Calculated properties

Compound; Symmetry; System; Method; Remark; Initial-state contribution to the core-level shift [eV]
monoclinic IrO₆Sr₃Zn; C2/c; Zn 2p level, reference: zinc, in space group 194; r²SCAN; -; -2.31
cubic B₇ClCu₃O₁₃; F-43c; Cu 2p level, reference: copper, in space group 225; r²SCAN; Divalent Cu's line probably comes out about 2 eV too low, so even the shift's sign may be wrong; -0.40
orthorhombic CsFe₂S₃; Cmcm; Fe 2p level, reference: LaFePO, in space group 129; r²SCAN; -; 0.51
A-type La₂O₃; -; La 3d level, reference: fcc lanthanum, in space group 225; r²SCAN; -; -3.74
tetragonal PbSnTe₂; P4/mmm; Sn 3d level, reference: white tin, in space group 141; r²SCAN; -; 0.63
MnO₃Si clinopyroxene; -; Mn 2p level, reference: ferromagnetic MnP, in space group 62; r²SCAN; -; -2.00